First-principles data

compound; space group; functional; √⟨u_c²⟩ of Sr at 298 K [Å]; r.m.s. amplitude of thermal vibration of Sr transverse to the c-axis at T = 298 K [Å]; √⟨u_c²⟩ of Mn at 298 K [Å]; r.m.s. amplitude of thermal vibration of Mn transverse to the c-axis at T = 298 K [Å]; √⟨u_c²⟩ of P at 298 K [Å]; r.m.s. amplitude of thermal vibration of P transverse to the c-axis at T = 298 K [Å]
SrMn2P2; I4/mmm; r2SCAN; 0.117; 0.112; 0.108; 0.084; 0.097; 0.091